crystal  space group  method  remark  formation energy referenced to the Fm-3m phases of Li2O and Na2O [meV/atom]
NaLiO  F-43m  PET-OMAD-S (machine-learned potential)  doubtful: the cell and its end members may not have kept one structure  149.1